Computed values

## tetragonal Cu3HfZr2 [P4/mmm]
HSE06 results
unit-cell volume (6 atoms): 103.9 Å³

## Cs2TeI6 [Fm-3m]
r2SCANh results
volume of the unit cell (36 atoms): 1669 Å³
volume per atom: 46.37 Å³

## orthorhombic In2AuCa [Cmcm]
MACE-MPA-0 (machine-learned potential) results
volume of the unit cell: 392.0 Å³
number of formula units Z: 4
volume per atom: 24.50 Å³

## KInIBr3 [Pm]
r2SCAN+rVV10 results
cell volume V: 461.8 Å³
number of formula units Z: 2

## Rb2Pu3ZrO12 [Cm]
r2SCAN results
volume of the conventional unit cell (Z = 2): 648.7 Å³

## yellow-phase SnCsI3
vdW-DF3-opt2 results
volume of the unit cell: 858.8 Å³
number of formula units Z: 4

## PdCo3GeSi [Pmma]
PBE results
unit cell volume (Z = 2): 149.0 Å³

## rhombohedral AgMg6AlSn8B16O48 [R-3]
r2SCAN results
cell volume (hexagonal axes, Z = 3): 2323 Å³

## R8 Si [R-3]
AM05 results
conventional cell volume (hexagonal axes, 24 atoms): 428.6 Å³

## monoclinic GeCSi6 [Cm]
PET-OMat-S (machine-learned potential) results
cell volume V: 288.2 Å³
number of atoms in the cell: 16
volume per atom: 18.01 Å³

## orthorhombic Nb2TaBa2TlO10 [Pmma]
r2SCAN results
cell volume (Z = 2): 494.1 Å³
volume per atom: 15.44 Å³

## rhombohedral Ni3K2S2 [R-3m]
PBE results
conventional cell volume (hexagonal axes): 506.5 Å³
number of atoms in the cell: 21

## tetragonal InNb2Hf [P4/mmm]
PBEsol results
unit cell volume (Z = 1): 75.95 Å³

## SrLaCu2In12 [I4/mmm]
PBEsol results
conventional cell volume (32 atoms): 782.4 Å³

## hexagonal SnPtHo [P-62m]
r2SCAN results
volume of the unit cell (Z = 3): 191.7 Å³

## monoclinic ordered Mg0.5Cd0.5VO3 [P21/m]
r2SCAN results
volume of the conventional unit cell: 247.8 Å³
number of atoms in the cell: 20
volume per atom: 12.39 Å³

## orthorhombic InNi2As [Pmn21]
MACE-MPA-0 (machine-learned potential) results
cell volume V: 124.0 Å³
number of formula units Z: 2

## beta′-ZnAu
PET-MAD-S 1.6 (machine-learned potential) results
cell volume V: 31.20 Å³
number of formula units Z: 1
volume per atom: 15.60 Å³

## NiGe6 [R-3m]
r2SCAN results
unit cell volume (hexagonal axes): 406.6 Å³
number of formula units Z: 3

## tetragonal InScSr [P4/nmm]
PET-OMAD-S (machine-learned potential) results
volume of the conventional unit cell: 186.3 Å³
number of formula units Z: 2
volume per atom: 31.04 Å³

## LaRuC2 [Amm2]
r2SCAN results
cell volume (8 atoms): 121.8 Å³
volume per atom: 15.23 Å³

## orthorhombic NbCuK2S4 [Fddd]
r2SCAN-L results
cell volume V (Z = 8): 1672 Å³

## hexagonal Ga3CuPd2Mg3 [P-62m]
PET-OMat-S (machine-learned potential) results
volume of the conventional unit cell (Z = 1): 147.7 Å³

## GaSiSe [P63mc]
r2SCAN+D4 results
volume of the unit cell (Z = 4): 278.4 Å³

## LiInSe2 [R-3m]
r2SCAN results
cell volume V (hexagonal axes): 259.1 Å³
number of atoms in the cell: 12

## tetragonal HoAgTe2 [P-421m]
r2SCAN+rVV10 results
cell volume (8 atoms): 231.3 Å³

## tetragonal Al4Zn3Ba [P4/mmm]
PBEsol results
unit-cell volume (8 atoms): 157.9 Å³

## Zn2Pb2SSe3 [P3m1]
SOGGA11 results
volume of the conventional unit cell (8 atoms): 250.4 Å³
volume per atom: 31.30 Å³

## tetragonal Cd4S3Se [I4/mmm]
HSE06 results
cell volume: 335.3 Å³
number of formula units Z: 2

## cubic GaRe3 [Fm-3m]
PBEsol results
cell volume (16 atoms): 230.6 Å³

## tetragonal AlGa2NP2 [I-4m2]
PET-OMat-S (machine-learned potential) results
cell volume V (Z = 2): 209.9 Å³

## NbRe2S2Se4 [P3m1]
rev-vdW-DF2 results
unit-cell volume: 180.0 Å³
number of atoms in the cell: 9